First-principles data

rhenium ditelluride (space group Pa$\bar{3}$) by DFT-PBE -> unit cell volume 279.7 Å³, number of formula units Z 4
In$_{4}$SbAs$_{2}$P (space group P$\bar{4}$2m) by GFN1-xTB (tight binding) -> unit cell volume 233.3 Å³, number of formula units Z 1
NbRhO$_{4}$ (space group I4$_{1}$md) by DFT-r2SCAN -> cell volume 269.4 Å³, number of formula units Z 4
InNiRuSc (space group F$\bar{4}$3m) by DFT-PBEsol -> unit cell volume 247.2 Å³, number of atoms in the cell 16
MgSb$_{5}$ (space group P$\bar{3}$m1) by r2SCAN+rVV10 -> conventional cell volume 2109 Å³, number of atoms in the cell 72
PbCdZn$_{2}$ (space group F$\bar{4}$3m) by DFT-r2SCAN (remark: doubtful) -> unit cell volume (Z = 4) 346.7 Å³
TiSi$_{3}$O$_{8}$ (space group C2) by DFT-PBEsol -> unit cell volume (Z = 2) 413.8 Å³
LiCaTiWO6 (space group R3) by r2SCAN+rVV10 -> unit cell volume (hexagonal axes, 30 atoms) 328.5 Å³